Calculated properties

We ran r2SCAN+rVV10 on BiClTe on In2Se3-tet and found that its interfacial binding energy (E$_{b}$) is 11.55 meV/Å^2 and its d$_{int}$ is 3.635 angstrom.
We ran r2SCAN+rVV10 on a bilayer with PtTe$_{2}$ on top of MoTe$_{2}$ and found that its interfacial binding energy (E$_{b}$) is 15.61 meV/Å^2, its d$_{int}$ is 3.832 angstrom and its interface dipole is 0.114 eV.
When a bilayer with MoSSe on top of PtSSe is calculated with r2SCAN+rVV10, the interfacial binding energy (E$_{b}$) is 16.07 meV/Å^2, the d$_{int}$ is 3.554 angstrom and the interface dipole is -0.048 eV.
We ran r2SCAN+rVV10 on a bilayer with Mg(OH)$_{2}$ on top of MoSe$_{2}$ and found that its interfacial binding energy (E$_{b}$) is 14.7 meV/Å^2, its d$_{int}$ is 2.44 angstrom and its interface dipole is -0.203 eV.
We ran r2SCAN+rVV10 on a bilayer with CdCl$_{2}$ on top of PtSTe and found that its interfacial binding energy (E$_{b}$) is 10.9 meV/Å^2, its d$_{int}$ is 3.64 angstrom and its interface dipole is -0.0516 eV.
We ran r2SCAN+rVV10 on a bilayer with HfSe$_{3}$ on top of In2Se3-oct (remark: unreliable, as it has next to no gap) and found that its interfacial binding energy (E$_{b}$) is 14.63 meV/Å^2, its d$_{int}$ is 3.518 angstrom and its interface dipole is -0.295 eV.
We ran r2SCAN+rVV10 on a bilayer with Mo$_{0.75}$W$_{0.25}$Se$_{2}$ on top of HfSeS and found that its interfacial binding energy (E$_{b}$) is 15.50 meV/Å^2, its d$_{int}$ is 3.427 angstrom and its interface dipole is -0.037 eV.
When a bilayer with Bi$_{2}$Te$_{2}$S on top of Cu$_{2}$WS$_{4}$ is calculated with r2SCAN+rVV10, the interfacial binding energy (E$_{b}$) is 12.74 meV/Å^2 and the d$_{int}$ is 3.386 angstrom.
When a bilayer with ZrSeS on top of MoSe$_{2}$ is calculated with r2SCAN+rVV10, the interfacial binding energy (E$_{b}$) is 15.37 meV/Å^2, the d$_{int}$ is 3.396 angstrom and the interface dipole is 0.065 eV.
We ran r2SCAN+rVV10 on a bilayer with LaOCl on top of MoS$_{2}$ and found that its interfacial binding energy (E$_{b}$) is 13.4 meV/Å^2, its d$_{int}$ is 3.30 angstrom and its interface dipole is -0.0944 eV.
We ran r2SCAN+rVV10 on WSSe on HfSe2 and found that its interfacial binding energy (E$_{b}$) is 15.78 meV/Å^2, its d$_{int}$ is 3.511 angstrom and its interface dipole is -0.07 eV.
When a bilayer with GaSe on top of BiI$_{3}$ is calculated with r2SCAN+rVV10, the interfacial binding energy (E$_{b}$) is 9.98 meV/Å^2, the d$_{int}$ is 3.65 angstrom and the interface dipole is 0.01 eV.
We ran r2SCAN+rVV10 on a bilayer with WS$_{2}$ on top of Mo$_{0.25}$W$_{0.75}$Te$_{2}$ and found that its interfacial binding energy (E$_{b}$) is 17.59 meV/Å^2, its d$_{int}$ is 3.657 angstrom and its interface dipole is 0.059 eV.
When a bilayer with InSe on top of PbBi$_{2}$Te$_{4}$ is calculated with r2SCAN+rVV10, the interfacial binding energy (E$_{b}$) is 12.46 meV/Å^2 and the d$_{int}$ is 3.565 angstrom.
When a bilayer with In2Se3-oct on top of InSe is calculated with r2SCAN+rVV10, the interfacial binding energy (E$_{b}$) is 12.03 meV/Å^2, the d$_{int}$ is 3.524 angstrom and the interface dipole is 0.123 eV.
When a bilayer with WSi$_{2}$N$_{4}$ on top of HfSe$_{3}$ is calculated with r2SCAN+rVV10, the interfacial binding energy (E$_{b}$) is 18.53 meV/Å^2, the d$_{int}$ is 3.417 angstrom and the interface dipole is -0.086 eV.
We ran r2SCAN+rVV10 on a bilayer with Mo$_{0.25}$W$_{0.75}$Te$_{2}$ on top of PtSTe and found that its interfacial binding energy (E$_{b}$) is 15.86 meV/Å^2, its d$_{int}$ is 3.902 angstrom and its interface dipole is -0.066 eV.
We ran r2SCAN+rVV10 on a bilayer with Mg(OH)$_{2}$ on top of ZrSSe (remark: unreliable, as it has next to no gap) and found that its interfacial binding energy (E$_{b}$) is 13.5 meV/Å^2 and its d$_{int}$ is 2.43 angstrom.
When a bilayer with GeSe on top of SnSb$_{2}$Te$_{4}$ is calculated with r2SCAN+rVV10, the interfacial binding energy (E$_{b}$) is 19.03 meV/Å^2, the d$_{int}$ is 3.304 angstrom and the interface dipole is 0.035 eV.
We ran r2SCAN+rVV10 on TeO2 on SnS2 and found that its interfacial binding energy (E$_{b}$) is 13.52 meV/Å^2, its d$_{int}$ is 3.123 angstrom and its interface dipole is -0.03 eV.
When a bilayer with MgAl$_{2}$S$_{4}$ on top of SnS$_{2}$ is calculated with r2SCAN+rVV10, the interfacial binding energy (E$_{b}$) is 12.2 meV/Å^2, the d$_{int}$ is 3.49 angstrom and the interface dipole is -0.0489 eV.
When a bilayer with PtSe$_{2}$ on top of PdSe$_{2}$ is calculated with r2SCAN+rVV10, the interfacial binding energy (E$_{b}$) is 15.6 meV/Å^2, the d$_{int}$ is 3.26 angstrom and the interface dipole is 0.0417 eV.
When SnS on WSTe is calculated with r2SCAN+rVV10, the interfacial binding energy (E$_{b}$) is 19.1 meV/Å^2, the d$_{int}$ is 3.62 angstrom and the interface dipole is 0.111 eV.
We ran r2SCAN+rVV10 on a bilayer with In2Se3-tet on top of PtTeS (remark: unreliable, as it has next to no gap) and found that its interfacial binding energy (E$_{b}$) is 14.16 meV/Å^2, its d$_{int}$ is 3.312 angstrom and its interface dipole is -0.262 eV.